crystal; space group; system; method; remark; result; observed
Ag3PSe4; Pmn21; (110) surface; r²SCAN; -; surface energy γ 0.21 J/m^2; -
cubic O3W; -; Re dopant on a W site, 1 in 8; r²SCAN; doubtful; substitutional energy 1.93 eV; -
BaF8Sc2; C2/m, #12; negative charge carriers (e⁻); HSE06 + spin-orbit coupling; The electrons are so heavy that they may hop rather than move in bands, which the calculation assumes; "maximum PF/τ at 300 K 13 ×10¹⁰ W/(m K² s); maximum PF/τ at 600 K 21 ×10¹⁰ W/(m K² s); maximum PF/τ at 900 K 24 ×10¹⁰ W/(m K² s)"; -
RbBO2; R-3c; -; HSE06+D3; -; "a-axis length 13.115 Å; unit-cell parameter c 7.539 Å"; a = 13.157, c = 7.743 Å (293 K)
AsP3Te3Y8; R-3m, #166; -; r2SCAN+rVV10; -; "real dielectric function ε_1(633 nm) 4.4; imaginary part of the dielectric function at 633 nm 5.5"; -
ordered Hf0.2Zr0.8Ru; P4/mmm, #123; -; r²SCAN; -; "Hf 5d PDOS at E_F (states/eV/Hf atom) 0.19; Zr 4d PDOS at E_F (states/eV/Zr atom) 0.26; Ru 4d PDOS at E_F (states/eV/Ru atom) 0.17"; -
Ba2Rh2Zn3; C2/m; -; r²SCAN; -; 46 component of the elastic stiffness tensor in Voigt notation 2.0 GPa; -
MnSc4Se7; Cm; -; HSE06; -; calculated lowest direct bandgap 1.53 eV; -
Cl2Li2Se2Sn; R-3m, #166; -; r²SCAN; -; magnetic moment per atom 0.00 μB per atom; -
Hf5TiN5; C2/m; -; r²SCAN; -; "DOS(E_F) (with SOC) 0.34 per eV per atom; binding energy per atom relative to free atoms (SOC included) 7.06 eV atom⁻¹"; -
GeN6Sr7; Pbcn, #60; Ge interstitial, in equilibrium with the phases into which the crystal would decompose; r2SCAN with HSE06 band edges; -; formation energy (E_F = E_g/2) 2.60 eV; -
La3S4Se3Ta(10-10) surface; P63, #173; -; r²SCAN; -; surface ionization potential 5.51 eV; -
As3LaLi6; P31m, #157; -; HSE06; -; "calculated lowest direct bandgap 1.65 eV; calculated band gap in the presence of spin-orbit coupling 1.09 eV"; -
MgCrO4; Cmcm; -; r²SCAN; -; "main Raman peak position 985 cm-1; area percentage of the strongest Raman peak 26; scattering efficiency of the strongest Raman line 320 ×10⁻⁹ per cm per sr; summed Raman efficiency ΣS_i (all peaks) 1200 ×10⁻⁹ per cm per sr; mean optical dielectric constant 3.49"; -
CsBaAsS4; Pnma; -; r2SCAN+rVV10; -; "average QTAIM charge of Cs 0.83 e; average QTAIM charge of Ba 1.53 e; average QTAIM charge of As 1.19 e; average QTAIM charge of S -0.89 e"; -
Co2Si-type GeSr2(101) surface; -; Sr termination above SrGe; r²SCAN; -; workfunction 2.24 eV; -
Cs3ScPu2Se6; C2/m; -; r2SCAN+rVV10 shifted to the HSE06 gap; -; "refractive index at 589 nm approximately along c* 2.20; n_b(589 nm) 2.43; 589 nm refractive index along an indicatrix axis inclined at 6° to a 2.43"; -
Ca4Au4BiSb3; P-43m; -; r2SCAN+SOC; -; calculated energy band gap 0.00 eV; -
Cu4Pd3Pt; P4/mmm, #123; -; r²SCAN; -; "nearest-neighbour Pd–Cu distance 2.60 Å; nearest-neighbour Pt–Cu distance 2.62 Å"; -
ordered Ta0.5Nb0.5; I41/amd, #141; -; r²SCAN; -; "a-axis length 4.671 Å; unit-cell parameter c 6.612 Å; density 12.61 g cm⁻³; average nearest-neighbor distance 2.861 Å"; -
LiRh2Zr; P4/mmm, #123; +3.6% shear strain between [110] and [001]; MACE-MPA-0 (machine-learned potential); -; lowest zone-center optical phonon frequency (negative if imaginary) 108.7 cm-1; -
Fe2PdSn; P3m1; -; r²SCAN; -; "density 8.91 g cm⁻³; signed distance to the hull of all other phases (positive above) 90 meV atom⁻¹; E_coh 4.33 eV atom⁻¹; N(E_F) 0.57 per eV per atom"; -
ordered Sr0.8Ca0.2O(110) surface; I4/m, #87; SrO termination above SrO and CaO, from the bulk band edges; HSE06; -; surface ionization potential 4.36 eV; -
Ba2CaSr3Te6; C2/m, #12; -; r2SCAN+rVV10; -; "zz component of the Ba electric-field-gradient tensor in its principal axis system 0.59 ×10²¹ V/m²; η_Q(Ba) 0.95; size of the Ba NMR quadrupolar coupling C_Q 3.37 MHz; highest pure quadrupole resonance frequency of barium 1.93 MHz; zz component of the Ca electric-field-gradient tensor in its principal axis system 0.196 ×10²¹ V/m²; η_Q(Ca) 0.47"; -